trigonal AuTeSe [No. 156]
functional: r2SCAN+rVV10
bulk resistivity times mean free path along the axis where the product is largest: 10.9 ×10⁻¹⁶ Ω m²

tetragonal Ag2CdSnSe4 [No. 121], conduction-band electrons
functional: r2SCAN + spin-orbit coupling
remark: The undoped crystal's own electrons and holes change the coefficient by 10 μV/K or more up to 10¹⁸ per cm³ at 600 K and up to 10¹⁹ at 900 K, and the second set's often at heavier doping and lower temperature too. Those values hang on the gap, and on giving electrons and holes the same relaxation time. r2SCAN usually makes a gap too narrow. HSE06 gives these bands a gap of 0.65 eV
Seebeck coefficient S at T = 300 K and doping concentration 1e+18 cm⁻³: -133 μV/K
Seebeck coefficient S at T = 300 K and doping concentration 1e+19 cm⁻³: -52 μV/K

hexagonal Mn3ZnC2 [No. 194], collinear AFM, moments changing sign from one (11-20) plane to the next
functional: PBEsol
magnetic moment: 0.00 μB/atom

rhombohedral Ca3MgNi14 [No. 160]
functional: r²SCAN
average QTAIM charge of Ca: 1.32 e
average QTAIM charge of Mg: 1.56 e
average QTAIM charge of Ni: -0.39 e

Cs2TcBrCl5 [I4mm]
functional: r2SCAN + spin-orbit coupling
local orbital moment on Br for spin quantisation along the a axis: 0.003 μB

tetragonal Nb2Ru5GeB2 [No. 127]
functional: r²SCAN
optical dielectric constant (real part, 633 nm): 18
imaginary permittivity ε″ at 633 nm: 28

LiAlSe2 [I-42d]
functional: the RPA on formation and cohesion (on r2SCAN's orbitals)
RPA cohesive energy: 3.67 eV atom⁻¹
energy of formation from the elements within the RPA: -1.322 eV atom⁻¹

monoclinic C13H19AlCl2N2 [No. 15]
functional: r2SCAN+rVV10
effective mass of electrons: 19.00 m_0

Rb2WF7 [C2/c]
functional: r2SCAN+U
computed smallest direct band-gap energy Eg,dir: 2.17 eV
computed band-gap energy (incl. SOC): 2.16 eV

orthorhombic BaSrBeAs2 [No. 36]
functional: r²SCAN
mass per unit volume: 4.396 g/cc
⟨dNN⟩: 2.650 Å
unit-cell parameter a: 4.162 Å
b-axis length: 16.19 Å
unit-cell edge length c: 8.608 Å
average Be-site bond length (4 nearest neighbors): 2.560 Å

tetragonal WMn2Pt [No. 123]
functional: PBEsol
magnetic moment: 0.47 μB/atom

trigonal Ba3Lu2UO9 [No. 164]
functional: r²SCAN
electron occupation of the 5p subshell per barium atom: 5.9
centroid of the occupied Ba 5p PDOS (E_VBM = 0): -11.48 eV
electron occupation of the 5d subshell per lutetium atom: 1.4
centroid of the occupied Lu 5d PDOS (E_VBM = 0): -2.51 eV
electron occupation of the 4f subshell per lutetium atom: 14
centroid of the occupied Lu 4f PDOS (E_VBM = 0): -1.38 eV

hexagonal Ti3Ru3P2S [No. 174]
functional: r2SCAN+rVV10
computed electronic band gap: 0.00 eV

MgRh2Si [Fm-3m], (210) surface
functional: r²SCAN
WF: 3.75 eV

tetragonal Ba3Sn2 [No. 96], arsenic substitutional on tin, optimal growth conditions for forming the defect
functional: r2SCAN with HSE06 band edges
remark: further charges may be stable
formation energy (EF = Eg/2): 0.82 eV

tetragonal Ta2MoZn [No. 123]
functional: r²SCAN
average QTAIM charge of Ta: 0.65 e
average QTAIM charge of Mo: -0.60 e
average QTAIM charge of Zn: -0.71 e

orthorhombic Cu6InAl [No. 25]
functional: r²SCAN
unscreened intraband plasma energy: 8.15 eV
minimum unscreened plasma energy over polarizations: 7.64 eV
lowest bulk plasmon energy: 13.04 eV
LSPR quality factor −ε′/ε″ (λ = 633 nm): 3.4
opaque-surface solar absorptance α_sol: 21 %
visible transmittance T_vis at a film thickness of 10 nm: 56 %

Hg4SiS6 [Cc]
functional: HSE06
heat of formation: -0.38 eV atom⁻¹

trigonal Nb2Ag2Hg7Pb5S4 [No. 164]
functional: r²SCAN
computed electronic band gap: 0.00 eV

orthorhombic GeSe [No. 62], non-spin-polarized
functional: optB86b-vdW
mass per unit volume: 5.23 g/cc
observed: GeSe (orthorhombic, Pnma): density 5.52 g/cm³

monoclinic LiSe2 [No. 14]
functional: r²SCAN
cell volume per atom: 24.1 Å3/atom

orthorhombic Cs2CdSeS [No. 46]
functional: PBEsol
static relative permittivity: 9.9

rhombohedral Y5P4Sb [No. 166], silicon substitutional on phosphorus (site 1 of 2), on 1 of 12 sublattice sites
functional: r²SCAN
unit-cell parameter a: 4.065 Å
unit-cell edge length c: 50.98 Å
mean dopant–neighbour distance over the 6 closest atoms: 2.873 Å
volumetric strain based on volume per atom: 0.653 %

tetragonal ScIn2AlN4 [No. 82]
functional: MACE-MPA-0 (machine-learned potential)
lowest Γ-point phonon frequency excluding acoustic modes (imaginary reported as negative): 127.3 cm-1

NpNF [Pmmn]
functional: r²SCAN
spontaneous magnetization: 0.81 T

orthorhombic LaIr2B2N [No. 69]
functional: PBEsol
DOS within ~0.4 eV of EF: 0.203 states/eV per atom

rhombohedral RbDyO2 [No. 166], fluorine substitutional on oxygen
functional: HSE06
remark: 4f levels left out
donor level (+/0) above Ev: 5.04 eV
donor level (+/0) below Ec: 0.04 eV

rhombohedral Ti2Mo5(0001) slab [No. 166], t_film = 12.7 Å
functional: rMS-RPBEl
remark: doubtful: it includes the strain energy of another functional's geometry
E_surf: 3.33 J/m2

Sc6Ru5Pt [Cmmm]
functional: r²SCAN
remark: metallic, and in good metals electrons carry most of the heat
ratio of bulk to shear moduli (K/G): 2.35
longitudinal elastic wave velocity (vl): 5.43 km s⁻¹
shear-wave speed cs: 2.83 km s⁻¹
mean acoustic wave velocity: 3.17 km s⁻¹
Debye temperature: 371 K
κph,min: 0.96 W/mK

amorphous As15Ge13Se72
functional: r2SCAN+rVV10
remark: a learned potential made the glass
mass density ρm: 4.238 g/cc
Young modulus: 13.829 GPa
average number of nearest neighbors per atom: 2.413
mean bond length ⟨d⟩: 2.394 Å
formation energy E_f: -0.083 eV atom⁻¹

Ag3Ge5P6 [I-43m], carriers: holes
functional: HSE06 with spin-orbit coupling where it matters, at 300 K
hole density-of-states effective mass (HSE06): 5.22 m_0

CaZrNi10 [Pmmm]
functional: r²SCAN
mean Bader basin volume V_Bader of Ca: 12.2 Å^3
mean Bader basin volume V_Bader of Zr: 13.5 Å^3
mean Bader basin volume V_Bader of Ni: 12.9 Å^3